First-principles data

* tetragonal Mg$_7$PbAg$_{16}$Ge$_8$Se$_{32}$ (No. 81): HSE06 calculated bandgap 1.19 eV
* LiNbO3-type lithium osmate: r2SCAN energy above hull (E$_{hull}$) 0.0 meV per atom, cohesive energy E$_c$ 5.16 eV per atom, calculated density 8.33 g/cm³, formation energy with SOC -1.523 eV per atom
* monoclinic PbAg$_2$Br$_4$(110) (No. 12), 12.7 Å slab: MS2 (remark: doubtful: it includes the strain energy of another functional's geometry) surface energy per unit area 0.14 J m-2
* tetragonal TaHfScO$_6$ (No. 102): r2SCAN mean phonon frequency ⟨ω⟩ for Sc atoms 277 cm-1, mean phonon frequency ⟨ω⟩ for Hf atoms 152 cm-1, mean phonon frequency ⟨ω⟩ for Ta atoms 172 cm-1, mean phonon frequency ⟨ω⟩ for O atoms 447 cm-1